At the r2SCAN meta-GGA level, InRh3 in Pmmn, #59 shows a volume of the unit cell (Z = 2) of 120.9 Å³ and a volume per atom of 15.12 Å³.
According to DFT (PBE), Ge4PdPtTi2 in Pm, #6 has a volume of the conventional unit cell of 135.8 Å³ and a number of atoms in the cell of 8.
At the r2SCAN meta-GGA level, Cd2O4Si in I-42d, #122 shows a unit cell volume of 383.7 Å³ and a number of formula units Z of 4.
At the DFT (PBEsol) level, B2 CoSi shows a cell volume of 20.86 Å³, a number of formula units Z of 1 and a volume per atom of 10.43 Å³.
At the PET-MAD-S 1.6 (machine-learned potential) level, Al3BN4 in P3m1 shows a unit cell volume of 149.3 Å³ and a number of atoms in the cell of 16.
At the r2SCAN meta-GGA level, Y3Si in Pnma shows a unit cell volume (Z = 4) of 449.1 Å³.
According to r2SCAN meta-GGA, HgMg3Se2Te2 in Amm2, #38 has a unit cell volume (16 atoms) of 487.4 Å³.
At the SevenNet-l3i5 (machine-learned potential) level, O4SiZn2 in I4/mmm, #139 shows a cell volume of 133.2 Å³ and a number of atoms in the cell of 14.
According to WC, HfTi4NbC6 in P3m1 has a volume of the unit cell (Z = 1) of 126.5 Å³.
According to r2SCAN meta-GGA, TiW2O6 in P42/mnm has a volume of the unit cell of 195.5 Å³ and a number of atoms in the cell of 18.
At the DFT (PBEsol) level, Ge2NiPd in Pmn2_1, #31 shows a unit cell volume of 116.4 Å³ and a number of atoms in the cell of 8.
At the MACE-MPA-0 (machine-learned potential) level, HfZrN in Cmmm shows a cell volume V (12 atoms) of 190.7 Å³ and a volume per atom of 15.90 Å³.
According to r2SCAN meta-GGA, CuFe in Cmme, #67 has a cell volume (Z = 4) of 93.84 Å³ and a volume per atom of 11.73 Å³.
At the SCAN+rVV10 level, Sb4Te3 in R-3m, #166 shows a unit-cell volume (hexagonal axes, Z = 6) of 1312 Å³ and a volume per atom of 31.25 Å³.
According to PET-MAD-S 1.6+D3(BJ) (machine-learned potential), Mo2SSeTe2 in Cm, #8 has a volume of the unit cell of 266.7 Å³ and a number of atoms in the cell of 12.
At the HSE06+D3 level, CrNaO6Si2 in C2/c, #15 shows a conventional cell volume (Z = 4) of 411.2 Å³.
At the SevenNet-0 (machine-learned potential) level, GaKOS in Pmm2, #25 shows a unit cell volume (Z = 1) of 84.87 Å³ and a volume per atom of 21.22 Å³.
At the r2SCAN meta-GGA level, Cr3PbS5 in C2/m, #12 shows a volume of the conventional unit cell (Z = 4) of 699.5 Å³ and a volume per atom of 19.43 Å³.
At the r2SCAN meta-GGA level, HfRe2 in P63/mmc shows a conventional cell volume of 205.2 Å³ and a number of atoms in the cell of 12.
At the DFT (PBEsol) level, B20 NiSi in P2_13, #198 shows a unit cell volume (8 atoms) of 89.24 Å³ and a volume per atom of 11.15 Å³.
At the r2SCAN meta-GGA level, Ba2Ga4Pd3Zn in P-4m2, #115 shows a cell volume (10 atoms) of 214.7 Å³.
According to DFT (PBE), α-N4Si3 has a unit-cell volume (Z = 4) of 299.1 Å³.
According to r2SCAN meta-GGA, AlFe in Imma, #74 has a volume of the unit cell of 101.8 Å³ and a number of atoms in the cell of 8.
According to r2SCAN meta-GGA, Cd2SiTe4 in I-4, #82 has a volume of the unit cell (14 atoms) of 464.8 Å³.